Simulation summary

Al4NPAs2 [I-4] / GFN1-xTB (tight binding) (remark: without LO-TO splitting) / highest zone-center phonon frequency: 458 cm-1